Computed values

- Sr$_{2}$Mn$_{2}$O$_{5}$ [Pbam], double counting: following, kelvin: 600: PBEsol+DMFT at 600 K, paramagnetic E$_{g}$ (DMFT, paramagnetic) 1.4 eV, largest long-time local moment (z component, paramagnetic DMFT) 3.9 Bohr magnetons, largest instantaneous local magnetic moment along one axis from DMFT 3.95 Bohr magnetons